At the PBEsol against the same mixture relaxed again level, PbTe3 [P4/mmm] (compare: mixture) shows a formation energy with respect to competing phases (PBEsol) of 39 meV per atom.